Task: estimate the r2SCAN meta-GGA result for tetragonal O$_4$SrW.
Answer: high-frequency edge of the phonon DOS 937 cm^-1, centroid of the phonon DOS 358 cm^-1, θ$_D$ (from mean phonon frequency) 686 K, maximum phonon gap 375 cm^-1, ZPE 66.5 meV atom⁻¹ and gravimetric heat capacity at constant volume (298 K) 0.340 J g⁻¹ K⁻¹

Task: estimate the r2SCAN+SOC result for CCoFe$_2$Sn [Cmmm, #65].
Answer: Fe orbital magnetic moment (spin quantization axis along b) 0.047 μ_B

Q: What does r2SCAN+U+rVV10 give for Mn3CrO8 [R-3m]?
A: The magnetization M is 0.9 μB/atom.

Q: What does r2SCAN+U+rVV10 and HSE06 give for CoO$_2$ [C2/m, #12]?
A: The frequency of the strongest IR mode is 593 cm^-1, the highest infrared intensity among the vibrational modes is 1189 km/mol, the IR intensity summed over all modes is 2204 km/mol and the highest LO frequency of the IR-active modes is 736 cm^-1.

Q: What does r2SCAN+rVV10 give for Pd$_2$Rh$_2$Sb$_4$Sr$_3$ [P$\bar{3}$m1, #164]?
A: The number of electrons in occupied 5p states per Sb atom is 3.9 and the mean energy of the filled antimony 5p states measured from the Fermi level is -2.73 eV.

Q: What does HSE06 hybrid DFT give for Pb2TiPoO6 [R3m]?
A: The magnetization M is 0.0 μB/atom.

Q: What does r2SCAN+U give for CaTiF5 [P21/c]?
A: The average spin moment per Ti atom including induced moments is 1 μ_B.

Q: What does DFT (PBEsol) give for Cu at the Ni position in B$_2$NiTi$_2$ [P4/mbm, #127] (1 in 8)?
A: The density of states within about 0.4 eV of the Fermi energy is 0.623 states/eV per atom.

Task: estimate the r2SCAN+rVV10 result for CrF$_2$S$_6$ [C2/m, #12].
Answer: m$_e$*[010] 1.2 m0, electron effective mass m$_e$* at 20° from a 1.9 m0 and electron m* at 20° relative to the a–b plane normal 3.3 m0

Q: What does r2SCAN meta-GGA give for O$_7$Rb$_2$Tl$_4$ [P$\bar{3}$1m, #162]?
A: The average volume of rubidium atoms by Bader partitioning is 24.7 Å^3, the average volume of thallium atoms by Bader partitioning is 17.3 Å^3 and the average volume of oxygen atoms by Bader partitioning is 15.1 Å^3.

Task: estimate the r2SCAN meta-GGA result for Cu$_3$FePd$_4$ [P4/mmm, #123].
Answer: NN Fe–Pd separation 2.59 Å and NN Pd–Cu separation 2.59 Å

Q: What does r2SCAN+rVV10 with HSE06 band edges give for the H interstitial in FRhS [P3m1, #156] (in the growth that favours it most)?
A: The defect formation energy ΔH$_D$,q (q = +1, E$_F$ = E$_V$) is 0.18 eV and the defect formation energy ΔH$_D$,q (q = -1, E$_F$ = E$_V$) is 3.73 eV.

Task: estimate the r2SCAN+rVV10 result for C$_{22}$H$_{36}$N$_2$O$_8$S$_2$ [P$\bar{1}$, #2].
Answer: NN H–N separation 1.03 Å, NN C–H separation 1.08 Å, C–C nearest-neighbor distance 1.38 Å, NN C–O separation 1.42 Å and NN O–S separation 1.46 Å

Q: What does r2SCAN+U give for Cs3Sr2UO6 [C2/m]?
A: The site-projected magnetic moment of U is 0.91 μ_B.

Task: estimate the r2SCAN+U+rVV10 result for Br$_4$KMnRb [P2$_1$/m, #11].
Answer: hole effective mass along [010] 1.2 m0, hole effective mass at 12 degrees from the direction perpendicular to the bc plane 25 m0 and effective hole mass along a direction tilted 12° from the c axis 28 m0

Q: What does r2SCAN meta-GGA give for CuNi$_4$Zr [F$\bar{4}$3m, #216]?
A: The bulk resistivity at room temperature is 14 μΩ cm.

Q: What does r2SCAN+rVV10 give for RbCuCdSe2 [Cmme]?
A: The conduction-band density-of-states effective mass is 0.29 m0, the effective density of states for electrons at T = 300 K is 4e+18 per cm³, the CB1–CB2 separation is 0.48 eV, the hole effective mass m$_h$* is 1.3 m0, the m$_h$* (DOS) is 1.3 m0 and the 300 K effective density of valence-band states N$_V$ is 3.6e+19 per cm³.

Task: estimate the r2SCAN+rVV10 result for Bi$_2$Pb [P$\bar{3}$m1, #164].
Answer: average volume per atom 33 A^3/atom

Q: What does HSE06 hybrid DFT give for Ba$_2$CaO$_6$Pa [P2$_1$/c, #14]?
A: The calculated E$_{gap}$ is 0.1 eV.

Task: estimate the r2SCAN+DMFT at 600 K with a fixed double counting result for FeMn$_2$Nb$_3$Si$_3$ [Amm2, #38] (double counting: fixed, bands: r2scan, kelvin: 600).
Answer: percentage of magnetic-ion-derived states at the poorer edge of the DMFT gap E$_g$, reported as 0 if E$_g$ is zero or set by a wide band 0.00 %

Q: What does r2SCAN meta-GGA give for Cu$_2$InLa$_8$ [C2/m, #12]?
A: The volume-normalized absorption cross section of a small nanosphere in water (400–700 nm) is 18 μm²/μm³ and the volume-normalized absorption cross section of a small nanosphere in water (700–1350 nm) is 3.8 μm²/μm³.

Q: What does r2SCAN meta-GGA give for Hf$_2$InO$_{12}$P$_3$ [R$\bar{3}$c, #167] (at 300 K)?
A: The κ$_{ph}$ is 0.98 W m-1 K-1, the κ$_L$ (isotopically pure) is 0.98 W m-1 K-1, the lattice thermal conductivity including grain-boundary scattering (100 nm grains) is 0.96 W m-1 K-1, the thermal diffusivity α (lattice only) is 0.51 mm²/s and the volumetric specific heat at constant volume is 1.91 MJ/(m³ K).

Q: What does r2SCAN meta-GGA give for the (112) face of CeCoIn$_5$ [P4/mmm, #123] (outermost layer 2 In, subsurface CeCoIn)?
A: The vacuum work function is 3.9 eV.

Task: estimate the Eliashberg theory (on r2SCAN's linear response, with PBEsol's spin-orbit correction) result for SbSnTe$_3$ [R3m, #160].
Answer: γ (r2SCAN, with SOC correction if any) 11.31 mJ/(mol K²), r2SCAN superconducting critical temperature from the anisotropic Eliashberg equations with any spin–orbit coupling (SOC) correction applied 2.6 K, electron-phonon coupling constant λ 0.78, isotropic Migdal–Eliashberg critical temperature 2.5 K, r2SCAN pairing gap variation over the Fermi surface, with spin-orbit correction if any 40 % and intrinsic London penetration depth from r²SCAN, with any correction for spin-orbit coupling 100 nm

Q: What does r2SCAN meta-GGA give for NpO$_8$S$_2$Tl [C2/m, #12]?
A: The ΔE$_{hull}$ is 0.0 meV atom⁻¹, the crystal binding energy relative to isolated atoms is 4.86 eV atom⁻¹, the crystallographic density D$_x$ is 5.46 g/cm³ and the formation energy with SOC is -1.898 eV atom⁻¹.

Task: estimate the HSE06 hybrid DFT result for the (001) face of Ga$_2$SnTe [I$\bar{4}$2d, #122] (outermost layer a half layer of Ga, subsurface SnTe, from the bulk band edges).
Answer: valence band maximum below the vacuum level 4.5 eV

Q: What does HSEsol give for CGe$_3$Pb$_4$ [P$\bar{4}$m2, #115] (+1.5% biaxial strain in the (001) plane)?
A: The calculated E$_{gap}$ is 0.0 eV.

Task: estimate the r2SCAN+rVV10 shifted to the HSE06 gap result for Ca$_2$Cl$_9$Rb$_3$Sr [P$\bar{3}$m1, #164].
Answer: direct-transition absorption onset at α = 1 × 10⁴ cm⁻¹ 6.52 eV, calculated optical absorption onset relative to E$_g$ 0.28 eV, direct-transition absorption onset at α = 10 × 10⁴ cm⁻¹ 7.32 eV, coefficient of direct absorption for 589 nm light 0.00 per μm and ideal solar cell efficiency for a 0.5 μm thick absorber with direct absorption only 0.0 %

Q: What does r2SCAN+rVV10 give for AgCuGa2Te2S2 [C2]?
A: The formation energy is -0.4 eV atom⁻¹.

Task: estimate the r2SCAN+rVV10 result for the (110) face of Ag$_3$Ga$_2$InSe$_6$ [I$\bar{4}$, #82].
Answer: specific surface energy 0.5 J/m^2

Task: estimate the r2SCAN meta-GGA result for the (101) face of LaMgSi$_2$ [I4$_1$/amd, #141] (outermost layer La, subsurface Mg, La and Si).
Answer: vacuum work function 3.3 eV

Q: What does r2SCAN+SOC give for p-type transport in F$_2$GeO [Pnna, #52] (remark: The holes are so heavy that they may hop rather than move in bands, which the calculation assumes)?
A: The highest power factor normalised by the relaxation time at 300 K is 17 ×10¹⁰ W/(m K² s), the highest power factor normalised by the relaxation time at 600 K is 18 ×10¹⁰ W/(m K² s) and the highest power factor normalised by the relaxation time at 900 K is 18 ×10¹⁰ W/(m K² s).